Simulation summary

crystal & symmetry & theory & remark & result \\
\hline
hexagonal CaAlC₃ & P6/mmm & r2SCAN+rVV10 & - & magnetic moment 0.00 μB per formula unit \\
orthorhombic BaDy₂CuO₅ & Pnma & r2SCAN+D3 & in its own antiferromagnetic order; 4f moments left out & total magnetic moment 0.00 μB/formula unit \\
tetragonal NdTeCl & P4/nmm & v2-sregTM & other calculations of this phase find no net moment & net magnetic moment 3.00 μB/formula unit \\
chalcopyrite lithium gallium diselenide & - & r2SCAN+rVV10 & - & net magnetic moment 0.00 μB/formula unit \\
monoclinic Sr₇Mn₄O₁₅ & P2₁/c & r2SCAN+U+rVV10 & - & total magnetic moment per formula unit 0.00 μB \\
orthorhombic BaYCuSe₃ & Cmcm & DFT-PBE & - & total magnetic moment 0.00 μB per formula unit \\
orthorhombic Ba₂CuPdO₄ & Imma & DFT-r2SCAN & - & total spin moment per formula unit 0.00 μB \\
tetragonal CuGa₃As₂Te₂ & P4̄m2 & HSEsol & - & M_tot per f.u. 0.00 μ_B \\
marcasite-type osmium diphosphide & - & r2SCAN+rVV10 & - & net moment per formula unit 0.00 μB \\
orthorhombic Li₇BiSe₂ & Ibam & DFT-r2SCAN & - & magnetic moment per formula unit 0.00 μB \\
orthorhombic BaLuCuS₃ & Cmcm & DFT-r2SCAN & - & magnetic moment 0.00 μB per formula unit \\
SrCa2Ge2O7 & I4/mmm & r2SCANh & - & magnetic moment 0.00 μB per formula unit \\
orthorhombic LiSr₂AlGe₂ & Pmmn & DFT-r2SCAN & - & net moment 0.00 μB/formula unit \\
orthorhombic Fe₃CoPt₃Ni₅ & Pmmm & DFT-r2SCAN & another spin order may be lower & magnetic moment 16.47 μB per formula unit \\
cubic Sr₂Ca₆PtAg & Fm3̄m & DFT-r2SCAN & - & total magnetic moment 0.43 μB per formula unit \\
tetragonal NbW₃Co₈ & P4̄m2 & DFT-r2SCAN & another spin order may be lower & net moment 15.77 μB/formula unit \\
trigonal CdCuO₂ & P3m1 & DFT (LDA) & - & net moment 0.00 μB/formula unit \\
tetragonal NaGaTe₂ & I4/mcm & DFT-r2SCAN & - & total magnetic moment per formula unit 0.00 μB \\
orthorhombic MnWPtNi & Pmmm & DFT-PBEsol & another spin order may be lower & net magnetic moment 1.01 μB per formula unit \\
Ag2Nb2WO8F2 & Pc & DFT-r2SCAN & - & magnetic moment 0.00 μB/formula unit \\
monoclinic LiLaAs₂ & P2₁/m & DFT-r2SCAN & - & total magnetic moment 0.00 μB per formula unit \\
BiInSe3 & Cmc21 & rev-vdW-DF2 & - & magnetic moment 0.00 μB per formula unit \\
KBa4Cd2Al3Bi & P-6m2 & DFT-r2SCAN & - & total spin moment 0.00 μB per formula unit \\
rhombohedral Y₂MnCo₃ & R3̄m & N12 & - & total magnetization 2.73 μB per formula unit \\
cubic MnIn₄ & Im3̄m & MVS & - & magnetic moment 0.00 μB/formula unit \\
rhombohedral ZrTi₂C₂ & R3̄m & DFT-r2SCAN & - & total spin moment 0.00 μB per formula unit \\
tetragonal TlAl₂PS₂ & P4̄m2 & rev-vdW-DF2 & - & net magnetic moment 0.00 μB per formula unit \\
cubic Zr₆Ru₇Ga₁₇ & Fm3̄m & DFT-r2SCAN & - & net moment 0.00 μB/formula unit \\
orthorhombic Hf₃Mn₄Ge₄ & Immm & DFT-r2SCAN & - & magnetic moment 0.00 μB per formula unit \\
monoclinic RbAlSe₂ & C2/c & HSEsol & - & total magnetic moment 0.00 μB per formula unit \\
trigonal Li₇SiSb & P3m1 & r2SCANh & - & total spin moment per formula unit 0.00 μB \\
monoclinic Cu₂Be₂O₅ & Pm & DFT-r2SCAN & the magnetic order is undecided & total magnetic moment 0.20 μB per formula unit \\